First-principles data

formula, space group, theory, result
orthorhombic Al2Cd3Pt3, No. 25, MACE-MPA-0 (machine-learned potential), unit cell volume 145.0 Å³; number of formula units Z 1
orthorhombic Ge2O5Sr, No. 64, hybrid DFT (HSE06), unit cell volume (Z = 8) 734.1 Å³